Simulation summary

defect chalcopyrite CdGa2Se4 [I-4, No. 82] by r2SCAN+rVV10 -> elongation of the equilibrium morphology 1.068, flatness of the Wulff polyhedron 1, percentage of total facet area from the dominant form in the equilibrium morphology 38 %, mean surface energy of the equilibrium morphology 0.62 J m⁻², 5 nm particle formation energy -0.609 eV/atom, Wulff shape sphericity Ψ 0.95
hexagonal Fe6Si2B [P-62m, No. 189] by r2SCAN -> elongation of the equilibrium morphology 1, flatness of the Wulff polyhedron 1.004, percentage of total facet area from the dominant form in the equilibrium morphology 38 %, mean surface energy of the equilibrium morphology 2.27 J m⁻², 5 nm particle formation energy -0.079 eV/atom, Wulff shape sphericity Ψ 0.97
Zr2PbC MAX phase by r2SCAN -> elongation of the equilibrium morphology 1.09, flatness of the Wulff polyhedron 1, percentage of total facet area from the dominant form in the equilibrium morphology 40 %, mean surface energy of the equilibrium morphology 1.58 J m⁻², 5 nm particle formation energy -0.561 eV/atom, Wulff shape sphericity Ψ 0.94
rhombohedral Sr2Au17 [R-3m, No. 166] by r2SCAN+rVV10 -> elongation of the equilibrium morphology 1.07, flatness of the Wulff polyhedron 1, percentage of total facet area from the dominant form in the equilibrium morphology 26 %, mean surface energy of the equilibrium morphology 1.145 J m⁻², 5 nm particle formation energy -0.112 eV/atom, Wulff shape sphericity Ψ 0.97
Mg2ZnO3 [P-3m1] by r2SCAN -> elongation of the equilibrium morphology 1, flatness of the Wulff polyhedron 1, percentage of total facet area from the dominant form in the equilibrium morphology 100 %, mean surface energy of the equilibrium morphology 1.00 J m⁻², 5 nm particle formation energy -2.406 eV/atom, Wulff shape sphericity Ψ 0.806